formula; space group; functional; result
monoclinic Ca4YScSe6; C2/m, no. 12; r2SCAN+SOC; unit-cell volume (24 atoms) 586.7 Å³
rhombohedral Ag3PbF6; R-3, no. 148; r²SCAN; unit-cell volume (hexagonal axes, Z = 6) 1019 Å³